With r²SCAN, we obtain for hexagonal LaNi3Ga2 (P6/mmm, #191) a wavelength of the dip in reflectivity of 410 nm and a minimum reflectance of the dip of 44 %.

With r²SCAN, we obtain for rhombohedral La4InAl3 (R-3m, #166) a wavelength of the dip in reflectivity of 600 nm and a minimum reflectance of the dip of 55 %.